Simulation summary

| Compound | Symmetry | Functional | Isotropic Eliashberg Tc (r2SCAN) [K] |
|---|---|---|---|
| YThAs2 | I41/amd | isotropic Eliashberg theory in r2SCAN | 0.0 |
| Sc2Mg3Ti2B12N | R3m, #160 | isotropic Eliashberg theory in r2SCAN | 1.5 |